[r2SCAN] TiVP₃O₁₂ [R3c, rhombohedral]: hull distance = 34 meV atom⁻¹, crystal binding energy relative to isolated atoms = 5.70 eV/atom, mass density = 2.86 g/cm^3
[r2SCAN] langasite-type strontium tantalum gallium silicate: ∂Eg/∂p = 42.8 meV/GPa, calculated dE_g/d ln V = -4.48 eV, bulk modulus B = 105 GPa
[SevenNet-l3i5 (machine-learned potential)] LaMg₈Ca₃ [R3m, rhombohedral], neutral Mg(La) defect, 48-atom supercell, referenced to the pure elements: defect formation enthalpy ΔHf = 0.5 eV
[HSE06] In2GaAsP2 [I-4m2]: lowest optical-branch frequency at the BZ center (negative for an imaginary mode) = 59.24 cm^-1
[PET-OMat-S (machine-learned potential)] SrBaGe [F-43m, cubic]: mean atomic volume = 41 Å3/atom
[rVV10] ordered HfSe₁.₄Te₀.₆ [Cm, monoclinic], neutral Teᵢ defect, cell size N_atoms = 30: DOS within ~0.4 eV of EF = 0.167 states/eV per atom
[PBEsol] SnGaKS₄ [I-4, tetragonal] (remark: without LO-TO splitting): ω_max(Γ) = 362 cm^-1
[r2SCAN] Rh₅FeTi₂B₂ [P4/mbm, tetragonal]: bulk modulus B = 234 GPa
[r²SCAN+rVV10] HgKICl₂ [P2₁/m, monoclinic]: zz component of the K electric-field-gradient tensor in its principal axis system = 1.14 ×10²¹ V/m², ηQ(K) = 0.58, K quadrupolar coupling magnitude = 1.67 MHz, highest-frequency K NQR line = 0.879 MHz, zz component of the I electric-field-gradient tensor in its principal axis system = 69.5 ×10²¹ V/m², ηQ(I) = 0.02
[PET-OMat-S (machine-learned potential)] CuCd₈ [C2/m, monoclinic] (remark: without LO-TO splitting): ω_max(Γ) = 162 cm^-1
[r²SCAN+U] Rb2NiF4 [I4/mmm]: average nickel spin moment with its induced spin polarisation included = 2 μ_B
[r²SCAN+U+rVV10] MoMgF₆ [C2/m, monoclinic]: effective mass of holes in the a direction = 4.9 m0